Calculated properties

formula  symmetry  functional  DOS at E_F [per eV per atom]
AgPd₃Sc₄  P4/mmm  r2SCAN meta-GGA  0.60
BaLaPd₁₀  Pmmm  r2SCAN meta-GGA  0.96
GaHfMo  Imma  r2SCAN meta-GGA  0.62
CoLaNiSi₂  I-4m2  r2SCAN meta-GGA  0.45
YCrC2  P63/mmc  r2SCAN meta-GGA  0.38
CGaMoTa  P-6m2  r2SCAN meta-GGA  0.38
BaHf₃N₄  P6₃/mmc  r2SCAN meta-GGA  0.25
Nb2NiSe2S4  C2/m  r2SCAN+rVV10  0.15
BBiPd₃  Pm-3m  r2SCAN meta-GGA  0.46
Cu₉Mn₃Nd₂P₇  P-6  r2SCAN meta-GGA  0.090
Al₃Ir₂NiSc₂Zr  Amm2  r2SCAN meta-GGA  0.68
NbPt₁₂Y₃  P4/mmm  r2SCAN meta-GGA  0.43
In₂RuSc  Cmcm  r2SCAN meta-GGA  0.41
Cu₈GaZn₂  C2/m  r2SCAN meta-GGA  0.27
InNbPd₆  P4/mmm  r2SCAN meta-GGA  0.16
Ag₂Mg₃Rh₂  Cmmm  r2SCAN meta-GGA  0.30
InOSc₃  Cmcm  r2SCAN meta-GGA  0.38
Mg₃Pd₂Y  Immm  r2SCAN meta-GGA  0.46
YRh6Ge4  P-6m2  r2SCAN meta-GGA  0.35
Se₃TaV  C2/m  r2SCAN+rVV10  0.17
CoY₂Zr  Pnma  r2SCAN meta-GGA  1.08
FeSc₃Zr  Pnma  r2SCAN meta-GGA  0.75
TiV5Mn6  Cmmm  r2SCAN meta-GGA  0.52
CoHf₆Zn₂  P-62m  r2SCAN meta-GGA  1.08